HSE06 predicts that potassium nitrite (001) (P21/c) (16.8 Å thick film) has a specific surface energy of 0.1 J/m2.
r2SCAN+rVV10 predicts that HgGeS (013) (Pmmn) (top layer S, then Hg) has a specific surface energy of 0.3 J/m2.
r²SCAN gives La2IrO6 (011) (P21/c) a specific surface energy of 0.7 J/m2.
r²SCAN predicts that the (010) surface of β-Ga2Se3 (Cc) (ending in Se over GaSe) has a specific surface energy of 0.4 J/m2.
HSE06 gives Sc2Ti2Sn2N (001) (I4/mmm) (7.4 Å thick film) (remark: doubtful: it includes the strain energy of another functional's geometry) a specific surface energy of 0.7 J/m2.
r²SCAN predicts that La12Ni6Zn (100) (Im-3) (treated as non-magnetic) has a specific surface energy of 0.9 J/m2.
r²SCAN gives Ba3Se2Po (10-10) (P-3m1) (4.1 Å thick film) a specific surface energy of 0.6 J/m2.
PBEsol gives Co4Pt5Ni (110) (P4/mmm) (3.8 Å thick film) a specific surface energy of 2.5 J/m2.
r²SCAN gives Fe3Al2 (10-11) (R-3m) a specific surface energy of 2.0 J/m2.
PBEsol gives Ba3MnN3 (0001) (P63/m) (13.6 Å thick film) a specific surface energy of 0.5 J/m2.
r²SCAN predicts that a (110) slab of Bi2O2(SO4) (C2/c) (top layer O (out of 5 O), then O (out of OS), S (out of OS), 4 O (out of 5 O) and Bi) has a specific surface energy of 0.5 J/m2.
r2SCAN+U predicts that fluorite-type manganese(II) fluoride (331) has a specific surface energy of 0.6 J/m2.
r²SCAN gives Mn3Ta2S8 (010) (Pbam) (top layer S, then Mn and S) a specific surface energy of 0.3 J/m2.
HSE06 predicts that MnP-type vanadium monosulfide (110) (6.9 Å thick film) (remark: doubtful: it includes the strain energy of another functional's geometry) has a specific surface energy of 1.3 J/m2.
MACE-MPA-0 (machine-learned potential) predicts that Sc2S2Te (010) (Immm) (12.6 Å thick film) has a specific surface energy of 0.3 J/m2.
r²SCAN gives Ta3NbAs4 (111) (Pmm2) a specific surface energy of 2.0 J/m2.
r2SCAN+rVV10 gives PbNd3Sb4Se4S8 (100) (P1) a specific surface energy of 0.4 J/m2.
PBEsol gives ZrCoP (210) (Pnma) (treated as non-magnetic) a specific surface energy of 2.1 J/m2.
r²SCAN predicts that the (0001) surface of Ta5N6 (P63/mcm) has a specific surface energy of 2.4 J/m2.
r²SCAN predicts that the (101) surface of Hf3Sn2O8 (P21/c) (remark: perhaps lowered by a distortion) has a specific surface energy of 1.2 J/m2.
r²SCAN gives HgCd5O6 (10-1) (C2/m) (top layer HgCd5O6, then HgCd5O6) a specific surface energy of 0.7 J/m2.
r2SCAN+rVV10 gives Pb4GeTeS4 (11-20) (R3m) a specific surface energy of 0.6 J/m2.
PBEsol gives Zr2As3Se (110) (P4mm) a specific surface energy of 0.9 J/m2.
r²SCAN predicts that La6Rh5 (112) (Pnnm) has a specific surface energy of 1.0 J/m2.
r²SCAN gives Mg8CuAs6 (0001) (P31m) (remark: perhaps lowered by a distortion) a specific surface energy of 0.7 J/m2.
r²SCAN predicts that Ta2Co3Al (20-21) (P63/mmc) has a specific surface energy of 2.8 J/m2.
r²SCAN predicts that TaBeB (103) (I41md) has a specific surface energy of 3.7 J/m2.
r²SCAN gives the (113) surface of HfTa3Si2 (Fmm2) a specific surface energy of 2.6 J/m2.
r²SCAN gives LaPtSi2 (110) (Cmcm) a specific surface energy of 1.3 J/m2.
r2SCAN+rVV10 gives the (110) surface of Sc2IrAl (P4/mmm) (9.3 Å film) (remark: doubtful: it includes the strain energy of another functional's geometry) a specific surface energy of 1.7 J/m2.
r2SCAN+U predicts that Tl2Nb6VCl18 (01-12) (R-3) (top layer Tl, then Cl) has a specific surface energy of 0.2 J/m2.
r2SCAN+rVV10 predicts that BaAgSb (10-12) (P63/mmc) (top layer AgSb, then 2 Ba) has a specific surface energy of 0.8 J/m2.